compound & symmetry & method & RPBE activation energy for H2S dissociation from the gas phase [eV] & RPBE dissociative adsorption energy of H2S (adjacent fragments) [eV] & DFT-RPBE transition state energy for dissociative chemisorption of H2S [eV] \\
\hline
Pb2Pt(100) surface & No. 140 & RPBE & 0.39 & 0.05 & 0.39 \\